First-principles data

At the r2SCANh level, Swarts reagent (SbF3) (space group Cmcm, #63) shows a calculated smallest direct gap of 5.050 eV.
According to SevenNet-0 (machine-learned potential), La3YIn4O12 (space group Pm, #6) has a volume of 14 Å³/atom.